## low quartz (silicon dioxide)
PET-OMAD-S (machine-learned potential) results
Hill-averaged shear modulus G_H: 39.98 GPa
E_Hill: 85.75 GPa
elastic tensor component C11: 78.71 GPa
elastic tensor component C12: 6.66 GPa
elastic tensor component C13: 10.10 GPa
elastic tensor component C33: 90.84 GPa
experiment: shear modulus = 29.47 GPa (quartz, single crystal, AT-cut plate, thickness-shear mode), Young's modulus = 76 GPa (quartz, single crystal, whisker, along whisker axis), C11 = 86.05 GPa (α-quartz, single crystal, 298 K), C12 = 6.7 GPa (quartz, single crystal), C13 = 11.91 GPa (quartz, single crystal, constant electric field), C33 = 107.2 GPa (α-quartz, 298 K, constant electric field)

## RbLa2SbO2 [P-3m1]
HSE06 results
calculated minimum direct band gap: 0.37 eV
density: 5.86 g/cc
ΔE vs. competing phases: 355 meV per atom

## MoW2S6 [Cm, #8], two-dimensional (2D) nanosheet, 1-layer-thick film
PBE+D3(BJ) results
cleavage energy E_cl: 0.5 J/m^2

## CsRb2BiO4 [Pmn21, #31]
r²SCAN+rVV10 results
calculated E_gap: 2.3 eV

## K2NaCuF6 [Fm-3m]
r2SCAN results
calculated minimum direct band gap: 2.16 eV

## BaSbO3 [Fm-3m, #225]
r²SCAN+rVV10 results
density: 6.74 g/cc
ΔE vs. competing phases: 38 meV per atom
atomisation energy per atom: 4.99 eV atom⁻¹

## A-type yttria [P-3m1, #164], N_O center (6-fold site), +1% (0001) epitaxial strain, dopant fraction 1/18
SevenNet-0+D3(BJ) (machine-learned potential) results
ΔE_sub: 4.6 eV

## PaCo3B2 [P6/mmm, #191]
PBE results
cell volume per atom: 11 A^3/atom

## HfZrGeSi [P4/mmm, #123]
MACE-MPA-0 (machine-learned potential) results
lowest Γ-point phonon frequency excluding acoustic modes (imaginary reported as negative): 79.06 1/cm

## RbScCl3 [P63/mmc, #194]
r²SCAN+rVV10 results
density: 3.00 g/cc
ΔE vs. competing phases: 15 meV per atom
atomisation energy per atom: 4.11 eV atom⁻¹
density of states at the Fermi energy: 0.34 per eV per atom

## Ruddlesden-Popper barium orthostannate [I4/mmm, #139], pressurized to 3 GPa
PBEsol results
lowest Γ-point phonon frequency excluding acoustic modes (imaginary reported as negative): 92.57 1/cm
average κ_L at 300 K: 5.459 W/mK
lattice thermal conductivity perpendicular to the c axis at 300 K: 5.771 W/mK
lattice thermal conductivity in the c direction at 300 K: 4.835 W/mK
average lattice thermal conductivity of the isotopically pure crystal at 300 K: 5.486 W/mK

## CsAcHg4 [P6/mmm, #191]
r2SCAN results
cell volume per atom: 35 A^3/atom